compound & space group & functional & volume of the unit cell [Å³] & number of atoms in the cell \\
\hline
ordered CaCuSb$_{0.5}$As$_{0.5}$ & P$\bar{6}$m2 & r²SCAN & 129.9 & 6 \\
CoGa$_{2}$Te$_{6}$V & P3m1 & r2SCAN+rVV10 & 541.8 & 20 \\